Calculated properties

We ran r²SCAN on intermetallic Ba₂SrIn₂ [#12] and found that its C11 is 32.2 GPa, its C12 is 12.2 GPa, its C13 is 14.8 GPa, its C22 is 42.7 GPa, its C23 is 9.7 GPa and its C33 is 41.9 GPa.
When ErGa6 [P4/nbm] is calculated with r²SCAN, the highest phonon energy ħω_max is 33 meV.
When the Ni_Si–Si_Ni double antisite in CaNi₂Si (calcium nickel silicide) [#194] (charge: 0) is calculated with r²SCAN, the defect formation energy E_form of a closely spaced antisite pair is 1.53 eV.
We ran PET-OMAD-S (machine-learned potential) on Ag2ZnGeS2Te2 [Fmm2] and found that its average volume per atom is 25.0 Å³ per atom.
We ran r²SCAN on Ce₂Rh₁₅Si₇ (cerium rhodium silicide) [#221] and found that its compression modulus is 222 GPa.
We ran WC on Hf2BTe [R-3m] and found that its average volume per atom is 18.6 Å³ per atom.
We ran r2SCAN+rVV10 and r2SCAN on MoO₂Cl₂·H₂O [#31] and found that its maximum longitudinal piezoelectric modulus e is 0.46 C m⁻², its largest longitudinal piezoelectric charge coefficient is 15.6 pC/N, its maximum shear piezoelectric coefficient d is 21.4 pC/N, its magnitude of d_h is 8.1 pC/N, its maximum longitudinal piezoelectric voltage coefficient g_33* is 360 mV m/N and its largest electromechanical coupling k_t² is 14.3 %.
We ran r2SCAN+rVV10 on KBr (100) on BaSe (100) and found that its work per unit area to separate the interface into two free surfaces is 0.559 J m⁻², its minimum atom–atom distance between film and substrate is 3.28 Å and its interfacial dipole shift is -0.183 eV.
When intermetallic Ti₃TaMn₄ [#47] is calculated with r²SCAN, the formation energy is -0.12 eV atom⁻¹.
We ran r2SCAN+rVV10 on Sr2ZnAs2 [Cmc21] (at 600 K) and found that its median group velocity of heat-carrying phonons along the direction of lowest thermal conductivity is 1.8 km s⁻¹ and its κ-weighted median phonon lifetime for transport along the least conductive direction is 3.5 ps.
We ran r²SCAN on Rb2AsF5 [I4mm] (on the lattice of Cs2AsF5) (remark: without LO-TO splitting) and found that its maximum zone-center phonon frequency (no LO-TO splitting) is 603 cm-1.
We ran r2SCAN-L on ordered Be₃Cd₀.₅Hg₀.₅S₄ [#216] (remark: doubtful: it includes the strain energy of another functional's geometry) and found that its formation energy is -0.89 eV atom⁻¹.
When Rb₂TaTe₃ (rubidium tantalum telluride) [#2] is calculated with r2SCAN + spin-orbit coupling, the r2SCAN E_g w/ SOC is 1.27 eV.
When LaZnFeTiO₆ [#7] is calculated with r2SCAN+U, the distance to the convex hull is 89 meV atom⁻¹ and the theoretical density is 5.54 g/cm3.
When Mg4ZnO5 [I4/m] is calculated with r²SCAN, the formation energy is -2.69 eV atom⁻¹.
We ran HSE on K3Pr2HoTe6 [C2/m] (remark: 4f levels left out) and found that its calculated E_g is 1.88 eV.
When Rb₂PtCl₆ (111) on hexagonal MoTe₂ (0001) is calculated with r2SCAN+rVV10, the work per unit area to separate the interface into two free surfaces is 0.274 J m⁻², the minimum atom–atom distance between film and substrate is 3.79 Å and the interfacial dipole shift is -0.0102 eV.
When Ta₂Si (112) on ScPd₃ (111) is calculated with r2SCAN+rVV10, the work per unit area to separate the interface into two free surfaces is 3.88 J m⁻², the minimum atom–atom distance between film and substrate is 2.47 Å and the contact potential difference Φ(Ta₂Si) − Φ(ScPd₃) is -0.420 eV.
We ran GGA-PBEsol on ScU₃Cu₈Si₈ (scandium uranium copper silicide) [#107] (+4.5% biaxial strain in the (001) plane, other dimensions held) and found that its calculated E_g is 0.00 eV.
We ran PBEsol+SOC on Heusler MnRh₂Sn [#225] and found that its magnetic moment per atom is 1.17 μB/atom. In the lab, it shows a saturation moment per atom of 0.775 μB (L2_1).
When RbAgBaI4 [P21/m] is calculated with r2SCAN+rVV10, the Ba-site V_zz is 6.40 ×10²¹ V/m², the (V_xx − V_yy)/V_zz at the Ba site is 0.83, the magnitude of C_Q(Ba) is 36.5 MHz and the highest-frequency Ba NQR line is 20.3 MHz.
We ran r2SCAN + spin-orbit coupling on p-type transport in rhombohedral Sb₂Se₃ (remark: The undoped crystal's own electrons and holes change the coefficient by 10 μV/K or more up to 10¹⁸ per cm³ at 300 K, up to 10¹⁹ at 600 K and up to 10²⁰ at 900 K, and the second set's often at heavier doping and lower temperature too. Those values hang on the gap, and on giving electrons and holes the same relaxation time. r2SCAN usually makes a gap too narrow. HSE06 gives these bands a gap of 0.19 eV) and found that its thermoelectric power at 600 K and a carrier density of 1e+18 cm⁻³ is 46 uV/K, its thermoelectric power at 600 K and a carrier density of 1e+19 cm⁻³ is 251 uV/K, its thermoelectric power at 600 K and a carrier density of 1e+20 cm⁻³ is 210 uV/K and its thermoelectric power at 600 K and a carrier density of 1e+21 cm⁻³ is 75 uV/K.
When Bi₂NbO₅ (bismuth niobium oxide) [#10] is calculated with r2SCAN+rVV10, the formation energy is -1.84 eV atom⁻¹.
When intermetallic BaCa₂Ag₆ [#191] is calculated with r²SCAN, the CIELAB lightness L* is 83, the CIELAB red-green coordinate a* is 2, the CIELAB b* is 0.00 and the colour coordinate C* (CIELAB) is 2.